DFT results

compound & space group & method & result \\
\hline
tetragonal cadmium phosphide & - & optB86b-vdW & conventional cell volume (40 atoms) 950.8 Å³; volume per atom 23.77 Å³ \\
Y2Te3 & Fddd & PET-OMAD-S (machine-learned potential) & conventional cell volume 2659 Å³; number of formula units Z 16; volume per atom 33.24 Å³ \\
monoclinic MgCdSn₂Se₄ & #10 & DFT (LDA) & conventional cell volume 191.1 Å³; number of atoms in the cell 8 \\
In8As6Te3 & P31m & r2SCAN+rVV10 & volume of the conventional unit cell 1029 Å³; number of formula units Z 2 \\